DFT results

We ran r2SCAN + spin-orbit coupling on hole carriers in rhombohedral gallium(II) telluride (R-3m) (remark: The undoped crystal's own electrons and holes change the coefficient by 10 μV/K or more up to 10¹⁸ per cm³ at 600 K and up to 10¹⁹ at 900 K, and the second set's often at heavier doping and lower temperature too. Those values, of which some even have their sign reversed, hang on the gap, and on giving electrons and holes the same relaxation time. r2SCAN usually makes a gap too narrow. HSE06 gives these bands a gap of 0.69 eV) and found that its maximum power factor divided by relaxation time at room temperature is 2.9 ×10¹⁰ W/(m K² s), its maximum power factor divided by relaxation time at 600 K is 8.0 ×10¹⁰ W/(m K² s) and its maximum power factor divided by relaxation time at 900 K is 14 ×10¹⁰ W/(m K² s).

We ran r2SCAN + spin-orbit coupling on hole carriers in monoclinic SbS2 (C2/m) and found that its maximum power factor divided by relaxation time at room temperature is 16 ×10¹⁰ W/(m K² s), its maximum power factor divided by relaxation time at 600 K is 40 ×10¹⁰ W/(m K² s) and its maximum power factor divided by relaxation time at 900 K is 61 ×10¹⁰ W/(m K² s).

We ran r2SCAN + spin-orbit coupling on hole carriers in tetragonal BeCN2 (I-42d) and found that its maximum power factor divided by relaxation time at room temperature is 21 ×10¹⁰ W/(m K² s), its maximum power factor divided by relaxation time at 600 K is 46 ×10¹⁰ W/(m K² s) and its maximum power factor divided by relaxation time at 900 K is 62 ×10¹⁰ W/(m K² s).

When n-type conduction in tetragonal AgCu2PSe4 (I-42m) is calculated with r2SCAN + spin-orbit coupling (remark: The undoped crystal's own electrons and holes change the coefficient by 10 μV/K or more up to 10¹⁹ per cm³ at 900 K, and the second set's often at heavier doping and lower temperature too. Those values hang on the gap, and on giving electrons and holes the same relaxation time. r2SCAN usually makes a gap too narrow. HSE06 gives these bands a gap of 1.22 eV), the maximum S²σ/τ at room temperature for abs(S) ≥ 100 μV/K is 1.2 ×10¹⁰ W/(m K² s) and the maximum S²σ/τ at 600 K for abs(S) ≥ 100 μV/K is 15 ×10¹⁰ W/(m K² s).

We ran HSE06 + spin-orbit coupling on hole carriers in cubic Pt2Sc2O7 (Fd-3m) and found that its maximum power factor divided by relaxation time at room temperature is 20 ×10¹⁰ W/(m K² s), its maximum power factor divided by relaxation time at 600 K is 25 ×10¹⁰ W/(m K² s) and its maximum power factor divided by relaxation time at 900 K is 26 ×10¹⁰ W/(m K² s).

When n-type conduction in trigonal YCuZnAs2 (P3m1) is calculated with HSE06 + spin-orbit coupling, the maximum power factor divided by relaxation time at room temperature is 21 ×10¹⁰ W/(m K² s), the maximum power factor divided by relaxation time at 600 K is 58 ×10¹⁰ W/(m K² s) and the maximum power factor divided by relaxation time at 900 K is 97 ×10¹⁰ W/(m K² s).

We ran r2SCAN + spin-orbit coupling on hole carriers in triclinic CdSnGeAsP (P1) (remark: The undoped crystal's own electrons and holes change the coefficient by 10 μV/K or more up to 10²⁰ per cm³ at 300 K, up to 10²⁰ at 600 K and up to 10²⁰ at 900 K, and the second set's often at heavier doping and lower temperature too. Those values, of which some even have their sign reversed, hang on the overlap, and on giving electrons and holes the same relaxation time. r2SCAN can close a real gap. HSE06 gives these bands a gap of 0.04 eV) and found that its maximum power factor divided by relaxation time at room temperature is 6.4 ×10¹⁰ W/(m K² s), its maximum power factor divided by relaxation time at 600 K is 23 ×10¹⁰ W/(m K² s) and its maximum power factor divided by relaxation time at 900 K is 41 ×10¹⁰ W/(m K² s).

When electrons in ErAl3(BO3)4 (R32) is calculated with HSE06, the maximum power factor divided by relaxation time at room temperature is 13 ×10¹⁰ W/(m K² s), the maximum power factor divided by relaxation time at 600 K is 20 ×10¹⁰ W/(m K² s) and the maximum power factor divided by relaxation time at 900 K is 20 ×10¹⁰ W/(m K² s).

When holes in La2Ti2O5S2 (I4/mmm) is calculated with HSE06 + spin-orbit coupling, the maximum power factor divided by relaxation time at room temperature is 4.5 ×10¹⁰ W/(m K² s), the maximum power factor divided by relaxation time at 600 K is 16 ×10¹⁰ W/(m K² s) and the maximum power factor divided by relaxation time at 900 K is 35 ×10¹⁰ W/(m K² s).

When n-type conduction in monoclinic Ag2CdGeTe2Se2 (C2) is calculated with HSE06 + spin-orbit coupling, the maximum power factor divided by relaxation time at room temperature is 3.0 ×10¹⁰ W/(m K² s), the maximum power factor divided by relaxation time at 600 K is 9.7 ×10¹⁰ W/(m K² s) and the maximum power factor divided by relaxation time at 900 K is 19 ×10¹⁰ W/(m K² s).

When hole carriers in orthorhombic iodyl fluoride (P212121) is calculated with r2SCAN + spin-orbit coupling, the maximum power factor divided by relaxation time at room temperature is 10 ×10¹⁰ W/(m K² s), the maximum power factor divided by relaxation time at 600 K is 21 ×10¹⁰ W/(m K² s) and the maximum power factor divided by relaxation time at 900 K is 26 ×10¹⁰ W/(m K² s).

We ran HSE06 + spin-orbit coupling on n-type conduction in tetragonal Sr4Hf3O10 (I4/mmm) and found that its maximum S²σ/τ at 600 K for abs(S) ≥ 100 μV/K is 12 ×10¹⁰ W/(m K² s) and its maximum S²σ/τ at 900 K for abs(S) ≥ 100 μV/K is 29 ×10¹⁰ W/(m K² s).